Q: What does PET-OMat-S (machine-learned potential) give for wurtzite CdSe [P63mc]?
A: The lowest optical phonon at the zone centre (negative if imaginary) is 37.34 cm⁻¹.

Q: What does PET-OMat-S (machine-learned potential) give for InHfN2 [No. 129] (4 + 4 superlattice)?
A: The formation energy is -0.8 eV per atom.

Task: estimate the r2SCAN result for the (21-1) surface of Ca2WO5 [P21/c].
Answer: surface energy 0.5 J/m²

Task: estimate the r2SCAN result for Ir6FeCr [No. 123].
Answer: magnetic moment 0.3 μB per atom

Task: estimate the r2SCAN result for RuVB2 [No. 26].
Answer: field gradient Vzz (V) 1.65 ×10²¹ V/m², field gradient's asymmetry (V) 0.66, quadrupole coupling size (V) 2.07 MHz, highest NQR line (V) 0.423 MHz, field gradient Vzz (Ru) 6.50 ×10²¹ V/m² and field gradient's asymmetry (Ru) 0.90

Task: estimate the r2SCAN with HSE06 band edges result for Se on Zn's site in wurtzite ZnSe [P63mc].
Answer: zero phonon line (hole capture at charge -1) 1.82 eV, relaxation energy (hole capture at charge -1) 0.94 eV, mean phonon energy (hole capture at charge -1) 13 meV, lower bound on the Huang Rhys factor (hole capture at charge -1) 72.1, classical barrier to nonradiative capture (hole capture at charge -1) 0.21 eV and emission peak if radiative (hole capture at charge -1) 0.88 eV

Task: estimate the r2SCAN+U result for NpBa2O5 [No. 15].
Answer: volume 18 Å³ per atom

Q: What does r2SCAN give for ZnNa2GeS4 [No. 82]?
A: The elastic constant (C11) is 76.1 GPa, the elastic constant (C12) is 28.3 GPa, the elastic constant (C13) is 32.8 GPa, the elastic constant (C33) is 31.3 GPa, the elastic constant (C44) is 22.9 GPa and the elastic constant (C66) is 2.2 GPa.

Task: estimate the r2SCAN+rVV10 result for La6SbSe3S2 [No. 12].
Answer: mean Bader basin volume (La) 23.5 Å³, mean Bader basin volume (Sb) 39.7 Å³, mean Bader basin volume (Se) 33.3 Å³ and mean Bader basin volume (S) 29.3 Å³

Q: What does r2SCAN+SOC give for K2BaC2O6 [No. 166]?
A: The valence spin splitting is 0.00 meV, the valence spin splitting coefficient α is 0.00 eV Å, the conduction spin splitting is 0.00 meV and the conduction spin splitting coefficient α is 0.00 eV Å.

Q: What does r2SCAN with HSE06 band edges give for a nitrogen substitutional on oxygen (N_O) in Pt2Ba5O9 [No. 150] (site 3f at 0.15 0 0.5, in the growth that favours it most)?
A: The formation energy with Fermi level at valence band top (charge 0) is 3.12 eV and the formation energy with Fermi level at valence band top (charge -1) is 4.90 eV.

Task: estimate the r2SCAN+U+rVV10 result for CuIBr [No. 14].
Answer: field gradient Vzz (Cu) 2.53 ×10²¹ V/m², field gradient's asymmetry (Cu) 0.88, quadrupole coupling size (Cu) 13.4 MHz, highest NQR line (Cu) 7.54 MHz, field gradient Vzz (I) 92.4 ×10²¹ V/m² and field gradient's asymmetry (I) 0.45

Q: What does PET-OMAD-S (machine-learned potential) give for CaRbSbI6 [No. 149]?
A: The lowest optical phonon at the zone centre (negative if imaginary) is 10.36 cm⁻¹.

Q: What does r2SCAN give for the (100) surface of Zn2SiO5 [No. 44] (2 Zn termination above 2 O, from the bulk band edges)?
A: The surface electron affinity is 3.9 eV.

Task: estimate the r2SCAN result for ThAsS [No. 129].
Answer: absorption of a small sphere in water (400 to 700 nm) 19 μm²/μm³ and absorption of a small sphere in water (700 to 1350 nm) 6.6 μm²/μm³

Task: estimate the r2SCAN+rVV10 result for InCuBaS3 [No. 33].
Answer: volume 24 Å³ per atom

Task: estimate the r2SCAN result for FeSn2 [Fddd].
Answer: magnetisation 0.46 T and spin polarisation at Fermi level -1 %

Task: estimate the r2SCAN result for Zn5Ag7La [No. 44].
Answer: colour CIELAB (L*) 88, colour CIELAB (a*) 0.00, colour CIELAB (b*) 7 and colour CIELAB (C*) 7

Q: What does PBEsol give for an iodine substitutional on tellurium (I_Te) (6-fold site) in a sheet of GdTe3 (1 in 24) (remark: doubtful)?
A: The spin polarisation near the Fermi level is -20.84 %.

Task: estimate the r2SCAN result for ZnCoSc2C [No. 123].
Answer: elastic constant (C11) 255 GPa, elastic constant (C12) 28.1 GPa, elastic constant (C13) 50.7 GPa, elastic constant (C33) 321 GPa, elastic constant (C44) 65.6 GPa and elastic constant (C66) 41.4 GPa

Task: estimate the r2SCAN result for ordered Hf0.5Zr1.5SnN [No. 156].
Answer: lattice constant a 3.291 Å and lattice constant c 14.62 Å

Q: What does r2SCAN+rVV10 give for ReK2Cl4F2 [No. 139]?
A: The field gradient Vzz (F) is 10.1 ×10²¹ V/m² and the field gradient's asymmetry (F) is 0.00.

Task: estimate the r2SCAN result for Ga6AgCa [No. 123].
Answer: density 5.98 g/cm³

Task: estimate the r2SCAN result for amorphous Ti55Ta30Cu15 (remark: a learned potential made the glass; some cells are partly ordered; this method failed its lab check).
Answer: total thermal conductivity (100 K) 1.95 W/(m K), total thermal conductivity (150 K) 2.78 W/(m K), total thermal conductivity (200 K) 3.56 W/(m K), total thermal conductivity (250 K) 4.33 W/(m K), total thermal conductivity (400 K) 6.62 W/(m K) and total thermal conductivity (500 K) 8.18 W/(m K)